Within DFT-r2SCAN, Gd3MnB7 (gadolinium manganese boride) in Cmcm is found to have a magnetisation μ_0M of 1.87 T and a spin polarisation P(E_F) of 16 %.

ordered Hf0.5Zr0.5TaV2Ge2 in I4mm was studied in DFT-HSE06, where its electronic density of states near the Fermi level (within about 0.4 eV) equals 0.331 states/eV per atom and its highest phonon frequency at q = 0 for the cell used in the calculation equals 335.9 cm^-1.